DFT results

DFT-r2SCAN gives AgInCr4S8 in F-43m a volume per atom of 19 Å^3/atom.